Calculated properties

compound	symmetry	theory	result
intermetallic ScTi₅Ru₆	Immm, #71	DFT-r2SCAN	ε2 at 3 eV excluding the intraband (Drude) term 28; ε2 at 5 eV excluding the intraband (Drude) term 14
MnFe2Rh	I-4m2	DFT-r2SCAN	ε2 at 0.5 eV excluding the intraband (Drude) term 48; ε2 at 0.75 eV excluding the intraband (Drude) term 46; ε2 at 1 eV excluding the intraband (Drude) term 38; ε2 at 1.25 eV excluding the intraband (Drude) term 44; ε2 at 1.5 eV excluding the intraband (Drude) term 36; ε2 at 2 eV excluding the intraband (Drude) term 29
intermetallic Sr₂MgSn₆	P3̄m1, #164	DFT-r2SCAN	ε2 at 0.5 eV excluding the intraband (Drude) term 68; ε2 at 0.75 eV excluding the intraband (Drude) term 48; ε2 at 1 eV excluding the intraband (Drude) term 30; ε2 at 1.25 eV excluding the intraband (Drude) term 24; ε2 at 1.5 eV excluding the intraband (Drude) term 24; ε2 at 2 eV excluding the intraband (Drude) term 21
Mg2Hf2Pt3	R-3m	DFT-r2SCAN	ε2 at 0.5 eV excluding the intraband (Drude) term 63; ε2 at 0.75 eV excluding the intraband (Drude) term 33; ε2 at 1 eV excluding the intraband (Drude) term 27; ε2 at 1.25 eV excluding the intraband (Drude) term 25; ε2 at 1.5 eV excluding the intraband (Drude) term 27; ε2 at 2 eV excluding the intraband (Drude) term 22